We ran rVV10 on GeInS<sub>3</sub> (C2/m) and found that its Hill shear modulus is 14.86 GPa, its modulus of elasticity (Hill average) is 38.97 GPa and its isotropic Poisson ratio (VRH) is 0.312.
We ran SevenNet-0 (machine-learned potential) on Ge<sub>3</sub>In<sub>2</sub>Na<sub>2</sub>O<sub>12</sub>Si (P1) and found that its Hill shear modulus is 37.40 GPa, its modulus of elasticity (Hill average) is 96.82 GPa, its isotropic Poisson ratio (VRH) is 0.294, its longitudinal sound velocity v<sub>l</sub> (polycrystalline) is 5.284 km/s, its aggregate shear-wave velocity V<sub>S</sub> is 2.852 km/s and its elastic-constant Debye temperature T<sub>D</sub> is 404.2 K.
When CsI<sub>2</sub>In (C2/c) is calculated with PET-OMat-S (machine-learned potential), the Hill shear modulus is 3.27 GPa, the modulus of elasticity (Hill average) is 8.36 GPa, the isotropic Poisson ratio (VRH) is 0.278, the longitudinal sound velocity v<sub>l</sub> (polycrystalline) is 1.672 km/s, the aggregate shear-wave velocity V<sub>S</sub> is 0.927 km/s and the elastic-constant Debye temperature T<sub>D</sub> is 81.00 K.
We ran DFT-HSE06 on C<sub>3</sub>Cu<sub>2</sub>S<sub>3</sub> (P-1) and found that its Hill shear modulus is 22.57 GPa, its modulus of elasticity (Hill average) is 59.18 GPa and its isotropic Poisson ratio (VRH) is 0.311.
When IrO<sub>4</sub>Rb<sub>4</sub> (C2/m) is calculated with MACE-MPA-0+D3(BJ) (machine-learned potential), the Hill shear modulus is 15.71 GPa, the modulus of elasticity (Hill average) is 40.47 GPa, the isotropic Poisson ratio (VRH) is 0.288, the longitudinal sound velocity v<sub>l</sub> (polycrystalline) is 3.201 km/s, the aggregate shear-wave velocity V<sub>S</sub> is 1.747 km/s and the elastic-constant Debye temperature T<sub>D</sub> is 208.8 K.
When LiAgSO4 (I-4) is calculated with DFT-PBEsol, the Hill shear modulus is 11.62 GPa, the modulus of elasticity (Hill average) is 32.23 GPa, the elastic stiffness coefficient c<sub>11</sub> is 63.43 GPa, the elastic stiffness coefficient c<sub>12</sub> is 35.75 GPa and the elastic stiffness coefficient c<sub>13</sub> is 43.24 GPa.
We ran PET-MAD-S 1.6 (machine-learned potential) on Sc<sub>3</sub>Te<sub>4</sub> (C2/m) and found that its Hill shear modulus is 27.45 GPa, its modulus of elasticity (Hill average) is 69.19 GPa, its isotropic Poisson ratio (VRH) is 0.260, its longitudinal sound velocity v<sub>l</sub> (polycrystalline) is 4.011 km/s, its aggregate shear-wave velocity V<sub>S</sub> is 2.283 km/s and its elastic-constant Debye temperature T<sub>D</sub> is 245.7 K.
When Li2CdSiS2Se2 (Pc) is calculated with SevenNet-l3i5 (machine-learned potential), the Hill shear modulus is 15.01 GPa, the modulus of elasticity (Hill average) is 39.56 GPa, the highest Γ-point phonon frequency of the simulation cell is 499.6 cm⁻¹, the relative energy E<sub>rel</sub> (reference: Fmm2 ordering) is -3.998 meV per atom, the isotropic Poisson ratio (VRH) is 0.318 and the longitudinal sound velocity v<sub>l</sub> (polycrystalline) is 4.054 km/s.
When Al<sub>2</sub>CaIn<sub>2</sub>Se<sub>4</sub>SrTe<sub>4</sub> (P2) is calculated with PET-MAD-S 1.6+D3(BJ) (machine-learned potential), the Hill shear modulus is 16.36 GPa, the modulus of elasticity (Hill average) is 41.31 GPa, the highest Γ-point phonon frequency of the simulation cell is 367.8 cm⁻¹, the SrCaIn<sub>2</sub>Al<sub>2</sub>Te<sub>8</sub>–SrCaIn<sub>2</sub>Al<sub>2</sub>Se<sub>8</sub> mixing energy (P422 endmembers as reference) is 22.63 meV per atom, the isotropic Poisson ratio (VRH) is 0.263 and the longitudinal sound velocity v<sub>l</sub> (polycrystalline) is 3.249 km/s.
When BeMnO<sub>2</sub> (I-42d) (on the lattice of BeCdO2) is calculated with DFT-HSE06, the Hill shear modulus is 62.67 GPa, the modulus of elasticity (Hill average) is 158.6 GPa, the elastic stiffness coefficient c<sub>11</sub> is 218.0 GPa, the elastic stiffness coefficient c<sub>12</sub> is 70.50 GPa, the elastic stiffness coefficient c<sub>13</sub> is 92.13 GPa and the elastic stiffness coefficient c<sub>33</sub> is 113.8 GPa.
When Sc4ZrTiIn6 (I4/mmm) is calculated with PET-OMat-S (machine-learned potential), the Hill shear modulus is 40.44 GPa, the modulus of elasticity (Hill average) is 102.0 GPa, the elastic stiffness coefficient c<sub>11</sub> is 109.4 GPa, the elastic stiffness coefficient c<sub>12</sub> is 42.06 GPa, the elastic stiffness coefficient c<sub>13</sub> is 55.40 GPa and the elastic stiffness coefficient c<sub>33</sub> is 116.3 GPa.
When Al<sub>2</sub>BGa<sub>3</sub>P<sub>6</sub> (P3m1) is calculated with GFN1-xTB (tight binding), the Hill shear modulus is 39.10 GPa, the modulus of elasticity (Hill average) is 100.5 GPa, the elastic stiffness coefficient c<sub>11</sub> is 130.5 GPa, the elastic stiffness coefficient c<sub>12</sub> is 56.67 GPa, the elastic stiffness coefficient c<sub>13</sub> is 41.79 GPa and the elastic stiffness coefficient c<sub>33</sub> is 160.5 GPa.
We ran MACE-MPA-0 (machine-learned potential) on Lu6TaO12 (R-3) and found that its Hill shear modulus is 69.42 GPa, its modulus of elasticity (Hill average) is 181.3 GPa, its elastic stiffness coefficient c<sub>11</sub> is 242.9 GPa, its elastic stiffness coefficient c<sub>12</sub> is 114.5 GPa, its elastic stiffness coefficient c<sub>13</sub> is 99.93 GPa and its elastic stiffness coefficient c<sub>33</sub> is 288.5 GPa.
We ran MACE-MPA-0 (machine-learned potential) on NbPd2Zn3 (P4mm) and found that its Hill shear modulus is 38.36 GPa, its modulus of elasticity (Hill average) is 103.9 GPa, its elastic stiffness coefficient c<sub>11</sub> is 163.3 GPa, its elastic stiffness coefficient c<sub>12</sub> is 98.25 GPa, its elastic stiffness coefficient c<sub>13</sub> is 110.0 GPa and its elastic stiffness coefficient c<sub>33</sub> is 123.0 GPa.
When TiS (I41md) is calculated with DFT-r2SCAN, the Hill shear modulus is 109.0 GPa, the modulus of elasticity (Hill average) is 263.1 GPa, the elastic stiffness coefficient c<sub>11</sub> is 299.0 GPa, the elastic stiffness coefficient c<sub>12</sub> is 89.28 GPa, the elastic stiffness coefficient c<sub>13</sub> is 79.66 GPa and the elastic stiffness coefficient c<sub>33</sub> is 255.7 GPa.
We ran PET-MAD-S 1.6 (machine-learned potential) on STe<sub>2</sub>Zn<sub>3</sub> (Imm2) and found that its Hill shear modulus is 27.03 GPa, its modulus of elasticity (Hill average) is 69.40 GPa, its isotropic Poisson ratio (VRH) is 0.284, its longitudinal sound velocity v<sub>l</sub> (polycrystalline) is 4.111 km/s, its aggregate shear-wave velocity V<sub>S</sub> is 2.258 km/s and its elastic-constant Debye temperature T<sub>D</sub> is 255.5 K.
When Hf3Ni (Cmcm) is calculated with PET-OMat-S (machine-learned potential), the Hill shear modulus is 32.08 GPa, the modulus of elasticity (Hill average) is 88.04 GPa, the isotropic Poisson ratio (VRH) is 0.372, the longitudinal sound velocity v<sub>l</sub> (polycrystalline) is 3.507 km/s, the aggregate shear-wave velocity V<sub>S</sub> is 1.582 km/s and the elastic-constant Debye temperature T<sub>D</sub> is 198.2 K.
When CuLaSb (P-6m2) is calculated with PET-MAD-S 1.6 (machine-learned potential), the Hill shear modulus is 35.58 GPa, the modulus of elasticity (Hill average) is 91.65 GPa, the isotropic Poisson ratio (VRH) is 0.288, the longitudinal sound velocity v<sub>l</sub> (polycrystalline) is 4.056 km/s, the aggregate shear-wave velocity V<sub>S</sub> is 2.213 km/s and the elastic-constant Debye temperature T<sub>D</sub> is 252.3 K.
When Ag<sub>2</sub>Li<sub>2</sub>S<sub>4</sub>Ti (Aem2) is calculated with PET-OMat-S (machine-learned potential), the Hill shear modulus is 14.72 GPa, the modulus of elasticity (Hill average) is 38.24 GPa, the highest Γ-point phonon frequency of the simulation cell is 457.9 cm⁻¹, the relative energy E<sub>rel</sub> (reference: I-42m ordering) is -18.47 meV per atom, the isotropic Poisson ratio (VRH) is 0.299 and the longitudinal sound velocity v<sub>l</sub> (polycrystalline) is 3.843 km/s.
We ran PET-OMat-S (machine-learned potential) on Ca<sub>4</sub>Ir<sub>2</sub>N<sub>4</sub>PtRu (Fmmm) and found that its Hill shear modulus is 53.40 GPa, its modulus of elasticity (Hill average) is 136.5 GPa, its isotropic Poisson ratio (VRH) is 0.278, its longitudinal sound velocity v<sub>l</sub> (polycrystalline) is 4.841 km/s, its aggregate shear-wave velocity V<sub>S</sub> is 2.685 km/s and its elastic-constant Debye temperature T<sub>D</sub> is 348.0 K.
When Ag<sub>4</sub>CuIn (P4/mmm) is calculated with MACE-MPA-0 (machine-learned potential), the Hill shear modulus is 15.75 GPa, the modulus of elasticity (Hill average) is 44.06 GPa, the elastic stiffness coefficient c<sub>11</sub> is 86.86 GPa, the elastic stiffness coefficient c<sub>12</sub> is 61.17 GPa, the elastic stiffness coefficient c<sub>13</sub> is 69.46 GPa and the elastic stiffness coefficient c<sub>33</sub> is 79.67 GPa.
We ran GFN1-xTB (tight binding) on As<sub>3</sub>Ga<sub>4</sub>Sb (P6<sub>3</sub>mc) (on the lattice of Ga4SbP3) and found that its Hill shear modulus is 27.03 GPa, its modulus of elasticity (Hill average) is 72.43 GPa, its elastic stiffness coefficient c<sub>11</sub> is 115.0 GPa, its elastic stiffness coefficient c<sub>12</sub> is 60.68 GPa, its elastic stiffness coefficient c<sub>13</sub> is 46.15 GPa and its elastic stiffness coefficient c<sub>33</sub> is 141.6 GPa.
When Ca3STe2 (I4/mmm) is calculated with PET-OMat-S (machine-learned potential), the Hill shear modulus is 26.34 GPa, the modulus of elasticity (Hill average) is 64.82 GPa, the elastic stiffness coefficient c<sub>11</sub> is 74.00 GPa, the elastic stiffness coefficient c<sub>12</sub> is 29.36 GPa, the elastic stiffness coefficient c<sub>13</sub> is 16.58 GPa and the elastic stiffness coefficient c<sub>33</sub> is 87.85 GPa.
When AuCCoLa<sub>2</sub> (P4/mmm) is calculated with DFT-r2SCAN, the Hill shear modulus is 40.63 GPa, the modulus of elasticity (Hill average) is 107.4 GPa, the elastic stiffness coefficient c<sub>11</sub> is 174.4 GPa, the elastic stiffness coefficient c<sub>12</sub> is 58.18 GPa, the elastic stiffness coefficient c<sub>13</sub> is 44.11 GPa and the elastic stiffness coefficient c<sub>33</sub> is 277.2 GPa.
When AlCsSe<sub>2</sub> (Ama2) is calculated with PET-MAD-S 1.6+D3(BJ) (machine-learned potential), the Hill shear modulus is 7.50 GPa, the modulus of elasticity (Hill average) is 19.35 GPa, the isotropic Poisson ratio (VRH) is 0.289, the longitudinal sound velocity v<sub>l</sub> (polycrystalline) is 2.670 km/s, the aggregate shear-wave velocity V<sub>S</sub> is 1.454 km/s and the elastic-constant Debye temperature T<sub>D</sub> is 144.7 K.
We ran MACE-MPA-0 (machine-learned potential) on Ag2CdGeSeSTe2 (Cm) and found that its Hill shear modulus is 10.31 GPa, its modulus of elasticity (Hill average) is 28.39 GPa, its isotropic Poisson ratio (VRH) is 0.377, its longitudinal sound velocity v<sub>l</sub> (polycrystalline) is 3.094 km/s, its aggregate shear-wave velocity V<sub>S</sub> is 1.377 km/s and its elastic-constant Debye temperature T<sub>D</sub> is 150.1 K.
When CrFe<sub>3</sub> (Pmmn) is calculated with MACE-MPA-0 (machine-learned potential), the Hill shear modulus is 66.65 GPa, the modulus of elasticity (Hill average) is 166.2 GPa, the isotropic Poisson ratio (VRH) is 0.247, the longitudinal sound velocity v<sub>l</sub> (polycrystalline) is 4.857 km/s, the aggregate shear-wave velocity V<sub>S</sub> is 2.816 km/s and the elastic-constant Debye temperature T<sub>D</sub> is 420.3 K.